1. Li₂CoFeO₄ (R3̄m): r2SCAN+U conventional cell volume (hexagonal axes) 204.7 Å³, number of formula units Z 3
2. CoCuSi4 (R-3m): MACE-MPA-0 (machine-learned potential) unit cell volume (hexagonal axes, Z = 3) 248.6 Å³
3. Hg4SSe2Te (Pmm2): PET-OMAD-S (machine-learned potential) cell volume 233.7 Å³, number of atoms in the cell 8
4. Mn2OI2 (I4/mmm): hybrid DFT (HSE06) cell volume V (10 atoms) 278.5 Å³
5. PtPbF6 (R-3): r2SCAN0 conventional cell volume (hexagonal axes, 24 atoms) 384.3 Å³
6. Ti₃S₄Se₂ (P3m1): rev-vdW-DF2 cell volume (9 atoms) 182.6 Å³
7. CsNi₂B₂ (Pmm2): DFT (r2SCAN) cell volume (Z = 2) 196.7 Å³
8. Sr3NiO5 (C2/m): r2SCAN+U unit cell volume 496.4 Å³, number of atoms in the cell 36, volume per atom 13.79 Å³
9. BaFeO₃ (Pm3̄m): DFT (LDA) unit-cell volume 56.54 Å³, number of atoms in the cell 5
10. HfTi₂C₃ (Immm): DFT (r2SCAN) cell volume V (12 atoms) 131.8 Å³
11. Pb₄SSe₂Te (I4̄2m): HSE12s unit-cell volume (16 atoms) 650.4 Å³, volume per atom 40.65 Å³
12. CsCl-type AuLi (Pm-3m): PET-OMat-S (machine-learned potential) unit cell volume 30.51 Å³, number of formula units Z 1